Computed values

With GGA-PBE, we obtain for α-MgH2 [P42/mnm] a unit-cell volume (6 atoms) of 61.56 Å³.